[r2SCAN] M'-LuTaO4 in P2/c: theoretical density = 9.73 g/cc, signed distance to the hull of all other phases (positive above) = -63 meV atom⁻¹ [lab value: LuTaO4 (phase not stated): density 9.75 g/cm³]
[r2SCAN] BaTl2 in Imma: theoretical density = 8.80 g/cc, cohesive energy (E_coh) = 2.57 eV per atom, density of states at the Fermi energy = 0.26 per eV per atom
[r2SCAN] SrCa2MgSn2 in Pmm2, no. 25: theoretical density = 3.75 g/cc, signed distance to the hull of all other phases (positive above) = 53 meV atom⁻¹, cohesive energy (E_coh) = 3.04 eV per atom
[PBE] ZnRh2O4 in Fd-3m: theoretical density = 6.98 g/cc, signed distance to the hull of all other phases (positive above) = 7 meV atom⁻¹, cohesive energy (E_coh) = 4.49 eV per atom
[r2SCAN] LiOsB in Fdd2, no. 43: theoretical density = 9.56 g/cc, cohesive energy (E_coh) = 5.49 eV per atom, density of states at the Fermi energy = 0.19 per eV per atom
[r2SCAN] RhNbO4 in Cmmm, no. 65: theoretical density = 6.45 g/cc, signed distance to the hull of all other phases (positive above) = 39 meV atom⁻¹, cohesive energy (E_coh) = 5.90 eV per atom
[PBE] CoSbS in P213: theoretical density = 7.07 g/cc, signed distance to the hull of all other phases (positive above) = 13 meV atom⁻¹, cohesive energy (E_coh) = 3.94 eV per atom [lab value: density 7.08 g/cm³ (ullmannite type, 298 K, high-pressure modification, X-ray density)]
[r2SCAN+rVV10] LuHO in Pnma: theoretical density = 9.59 g/cc, signed distance to the hull of all other phases (positive above) = 51 meV atom⁻¹, cohesive energy (E_coh) = 5.72 eV per atom
[r2SCAN] TmRe in Pm-3m, no. 221: theoretical density = 15.05 g/cc, density of states at the Fermi energy = 1.307 per eV per atom
[r2SCAN+U] Cs2Mn5O9 in P-3m1, no. 164: theoretical density = 5.02 g/cc
[PBE] SrAl2Te4 in P4/nbm: theoretical density = 4.55 g/cc, cohesive energy (E_coh) = 3.44 eV per atom
[r2SCAN] HfCu2Zn in Fm-3m, no. 225: theoretical density = 10.76 g/cc, cohesive energy (E_coh) = 4.12 eV per atom, density of states at the Fermi energy = 0.31 per eV per atom
[LDA] Rb2KTaOS3 in Cm, no. 8: theoretical density = 4.01 g/cc
[r2SCAN+rVV10] BaPbO2 in C2/c, no. 15: theoretical density = 8.00 g/cc, cohesive energy (E_coh) = 4.85 eV per atom
[LDA] ZrTi4Te4 in I4/m, no. 87: theoretical density = 7.06 g/cc, density of states at the Fermi energy = 0.69 per eV per atom
[r2SCAN] Nb2CAs MAX phase: theoretical density = 7.88 g/cc, signed distance to the hull of all other phases (positive above) = -6 meV atom⁻¹, cohesive energy (E_coh) = 6.59 eV per atom, density of states at the Fermi energy = 0.33 per eV per atom [lab value: density 8.025 g/cm³ (theoretical density from lattice parameters)]
[r2SCAN] RbLiOs2O6 in P-31m: theoretical density = 6.05 g/cc, cohesive energy (E_coh) = 5.00 eV per atom
[r2SCAN+rVV10] HgInSb in P63/mmc, no. 194: theoretical density = 8.85 g/cc, signed distance to the hull of all other phases (positive above) = 245 meV atom⁻¹, cohesive energy (E_coh) = 1.95 eV per atom, density of states at the Fermi energy = 0.211 per eV per atom
[r2SCAN] KCr3O8 in C2/m, no. 12: theoretical density = 3.03 g/cc, signed distance to the hull of all other phases (positive above) = -37 meV atom⁻¹, cohesive energy (E_coh) = 4.90 eV per atom
[r2SCAN] AgCdP7 in P321, no. 150: theoretical density = 2.90 g/cc, signed distance to the hull of all other phases (positive above) = 50 meV atom⁻¹, cohesive energy (E_coh) = 3.13 eV per atom
[r2SCAN+D4] AgNO3 in R3c: theoretical density = 4.60 g/cc [lab value: AgNO3 (Pbca): density 4.35 g/cm³ (298 K)]
[PBE] CaAl2Si2-type BaCd2As2: theoretical density = 6.03 g/cc, signed distance to the hull of all other phases (positive above) = -74 meV atom⁻¹, cohesive energy (E_coh) = 2.52 eV per atom
[r2SCAN] Ti2SnC MAX phase: theoretical density = 6.32 g/cc, signed distance to the hull of all other phases (positive above) = -40 meV atom⁻¹, cohesive energy (E_coh) = 5.86 eV per atom, density of states at the Fermi energy = 0.43 per eV per atom [lab value: density 6.36 g/cm³ (211 MAX phase, theoretical density from lattice parameters)]
[r2SCAN] SrZrN2 in R-3m, no spin: theoretical density = 5.89 g/cc, cohesive energy (E_coh) = 5.83 eV per atom
[r2SCAN+rVV10] Rb5Pd2Cl9 in C2/m, no. 12: theoretical density = 3.45 g/cc, signed distance to the hull of all other phases (positive above) = 23 meV atom⁻¹, cohesive energy (E_coh) = 3.27 eV per atom
[r2SCAN] Li3Mg2Cu2Al in I-4m2: theoretical density = 2.90 g/cc, cohesive energy (E_coh) = 2.47 eV per atom, density of states at the Fermi energy = 0.27 per eV per atom
[r2SCAN] SrCa2Cu2N3 in I4/mmm: theoretical density = 4.28 g/cc, cohesive energy (E_coh) = 4.14 eV per atom, density of states at the Fermi energy = 0.338 per eV per atom
[r2SCAN] Au2Al in Pnma: theoretical density = 14.14 g/cc, cohesive energy (E_coh) = 3.80 eV per atom, density of states at the Fermi energy = 0.20 per eV per atom
[r2SCAN] CsLiFe2O4 in P21, no. 4: theoretical density = 4.15 g/cc, signed distance to the hull of all other phases (positive above) = 68 meV atom⁻¹, cohesive energy (E_coh) = 4.65 eV per atom
[r2SCAN+U] Ra2CrNbO6 in Fm-3m: theoretical density = 8.44 g/cc
[r2SCAN] CeAlSi in I41md: theoretical density = 4.92 g/cc, cohesive energy (E_coh) = 4.77 eV per atom, density of states at the Fermi energy = 0.11 per eV per atom
[r2SCAN] Ca(ClO2)2 in C2, no. 5: theoretical density = 2.42 g/cc, signed distance to the hull of all other phases (positive above) = 421 meV atom⁻¹, cohesive energy (E_coh) = 3.06 eV per atom [lab value: Ca(ClO2)2 (phase not stated): density 2.71 g/cm³ (298 K)]